Calculated properties

| Crystal | Case | Theory | Maximum local magnetic moment (PBEsol+U+V) [μB] |
|---|---|---|---|
| γ-WFe2O6 | element: Fe | PBEsol+U+V (U and V by linear response) | 3.90 |